At the HSE06 level, monoclinic Cd2Li2O6Te (C2/m, monoclinic) shows a calculated band gap of 3.40 eV.

According to r2SCAN, triclinic As2EuLiO7 (P1, triclinic) has a m(Eu) of 5.90 μB.

According to r2SCAN, cubic Ag4AuY (F-43m, cubic) has an average QTAIM atomic volume of Y of 15.9 Å3, an average QTAIM atomic volume of Ag of 18.4 Å3 and an average QTAIM atomic volume of Au of 25.6 Å3.

According to PET-OMAD-S+D3(BJ) (machine-learned potential), rhombohedral As2S6Ti (R3, rhombohedral) has a frequency of the lowest Γ-point optical mode (negative values denote imaginary frequencies) of 73.93 cm⁻¹.

At the PBEsol level, orthorhombic AuCdCsTe2 (Cmme, orthorhombic) shows a calculated band gap of 1.65 eV.

At the HSE06 level, Si on V's site in brannerite-type ZnV2O6 (C2/m) (remark: further charges may be stable) shows a FWHM at room temperature of the luminescence from electron capture by a centre of charge 0 of 0.73 eV.

According to an independent-particle absorption spectrum (r2SCAN+rVV10, shifted to HSE06's gap), InSbS4 (P2/m) has a calculated absorption onset relative to the band gap of 0.48 eV, a birefringence Δn at 589 nm of 0.229 and a RI at 589 nm of 3.07.

At the r2SCAN level, Li2AgSn (Fm-3m) shows a modulus of elasticity in shear of 18.8 GPa, an elastic modulus (E) of 49.7 GPa, a Poisson ratio of 0.32, a theoretical density of 5.87 g/cc, a bulk modulus under hydrostatic loading of 45.8 GPa and an A_U of 11.